Computed values

Ag2ZnSiO4 (Pc), +1.5% biaxial strain in the (001) plane by GGA-PBEsol -> lowest optical phonon at the zone centre (negative if imaginary) 40.49 cm⁻¹
Sn$_3$HfO$_8$ (C2/m) by GGA-PBEsol -> lowest optical phonon at the zone centre (negative if imaginary) 89.92 cm⁻¹, mean lattice thermal conductivity at 300 K 22.88 W/(m K), mean lattice thermal conductivity at 300 K with a single isotope of each element 23.46 W/(m K)
Cu$_2$CdHfSe$_2$Te$_2$ (Fmm2) by r²SCAN -> lowest optical phonon at the zone centre (negative if imaginary) 40.88 cm⁻¹
BaAu$_4$Sb$_2$ (R$\bar{3}$m) by PET-MAD-S 1.6 (machine-learned potential) -> lowest optical phonon at the zone centre (negative if imaginary) -31.22 cm⁻¹
HfZr$_3$P$_4$ (Pm$\bar{3}$m) by GGA-PBEsol -> lowest optical phonon at the zone centre (negative if imaginary) 87.01 cm⁻¹
In$_2$Al$_2$SbAs$_3$ (P$\bar{4}$m2), under uniaxial strain of +0.75% in the [001] direction by HSE -> lowest optical phonon at the zone centre (negative if imaginary) 41.79 cm⁻¹
NbNi$_5$ (Cmmm) by GGA-PBEsol -> lowest optical phonon at the zone centre (negative if imaginary) 163.4 cm⁻¹
WPtRh (I4mm) by GGA-PBEsol -> lowest optical phonon at the zone centre (negative if imaginary) 113.4 cm⁻¹, resistivity from phonons at 300 K (in the basal plane) 8.648 μΩ cm, resistivity from phonons at 300 K (along c) 40.24 μΩ cm, electrons' mean free path at 300 K 6.672 nm
BaLu$_2$O$_4$ (Fd$\bar{3}$m) by GGA-PBEsol -> lowest optical phonon at the zone centre (negative if imaginary) 82.73 cm⁻¹, mean electronic relative permittivity 4.141, mean lattice thermal conductivity at 300 K 7.634 W/(m K), mean lattice thermal conductivity at 300 K with a single isotope of each element 7.642 W/(m K), long-wavelength refractive index (mean over directions) 2.035, birefringence (extraordinary less ordinary index) 0.000
Zn$_5$S$_3$Te$_2$ (I$\bar{4}$m2) by GGA-PBEsol -> lowest optical phonon at the zone centre (negative if imaginary) 43.31 cm⁻¹
BaSrCaB$_2$O$_6$ (Cm) by GGA-PBEsol -> lowest optical phonon at the zone centre (negative if imaginary) 86.92 cm⁻¹, mean electronic relative permittivity 3.392, long-wavelength refractive index (mean over directions) 1.842
Sr$_4$CdPbP$_2$As$_2$ (Pm) by MACE-MPA-0 (machine-learned potential) -> lowest optical phonon at the zone centre (negative if imaginary) 30.61 cm⁻¹
GaCl$_2$I (P$\bar{1}$), at 2 gigapascals by rVV10 -> lowest optical phonon at the zone centre (negative if imaginary) 36.15 cm⁻¹
Zr$_3$S$_4$Te$_2$ (P3m1), -3% (0001) biaxial strain, out-of-plane dimension fixed by r2SCAN+D3(BJ) -> lowest optical phonon at the zone centre (negative if imaginary) 23.61 cm⁻¹
Fe$_3$InSn$_2$ (P6/mmm) by r²SCAN (remark: not the ground state; doubtful) -> lowest optical phonon at the zone centre (negative if imaginary) 78.98 cm⁻¹
Sc$_4$PAsBi$_2$ (P2/m), at 1 gigapascals by MACE-MPA-0 (machine-learned potential) -> lowest optical phonon at the zone centre (negative if imaginary) 57.77 cm⁻¹
MnRuPdAl (F$\bar{4}$3m) by PET-OMat-S (machine-learned potential) (remark: not the ground state) -> lowest optical phonon at the zone centre (negative if imaginary) 174.9 cm⁻¹
Fr$_2$BaSrF$_6$ (Fm$\bar{3}$m), +2% (111) biaxial strain, out-of-plane dimension fixed by HSE -> lowest optical phonon at the zone centre (negative if imaginary) -52.61 cm⁻¹
HfGeO4 (Pmn21) by PET-OMat-S (machine-learned potential) -> lowest optical phonon at the zone centre (negative if imaginary) 89.51 cm⁻¹, mean lattice thermal conductivity at 300 K 10.31 W/(m K), mean lattice thermal conductivity at 300 K with a single isotope of each element 10.41 W/(m K)
Na$_2$MnSnI$_6$ (R3) by HISS -> lowest optical phonon at the zone centre (negative if imaginary) 37.46 cm⁻¹
Ge$_2$SeTe (R3m) by DFT-LDA -> lowest optical phonon at the zone centre (negative if imaginary) 62.77 cm⁻¹
TiO$_2$ (I4/mmm) by HSE -> lowest optical phonon at the zone centre (negative if imaginary) 25.36 cm⁻¹
laitakarite (Bi4Se3) (R-3m), -3% uniaxial strain along [1-100] by rVV10 -> lowest optical phonon at the zone centre (negative if imaginary) 24.79 cm⁻¹
SrHfPd$_2$ (P4/mmm) by DFT-LDA -> lowest optical phonon at the zone centre (negative if imaginary) 66.91 cm⁻¹